{"formula": "SnGe₂SiO₈", "sg": "No. 3", "xc": "PBEsol", "remark": "doubtful", "orientationally averaged effective hole mass (harmonic average) [m0]": 1.200}
{"formula": "B2NP", "sg": "P3m1", "xc": "GFN1-xTB (tight binding)", "orientationally averaged effective hole mass (harmonic average) [m0]": 0.366, "arithmetic mean of the Voigt and Reuss shear moduli [GPa]": 174.3, "Hill Young's modulus E_H [GPa]": 412.8, "elastic modulus C11 [GPa]": 435.3, "elastic modulus C12 [GPa]": 85.23}
{"formula": "Al₈As₇Sb", "sg": "No. 25", "xc": "PBE", "remark": "doubtful", "orientationally averaged effective hole mass (harmonic average) [m0]": 0.258}
{"formula": "rock salt strontium telluride", "sg": "No. 225", "case": "+2.4% biaxial strain in the (110) plane, other dimensions held", "xc": "GLLB-SC", "orientationally averaged effective hole mass (harmonic average) [m0]": 0.434}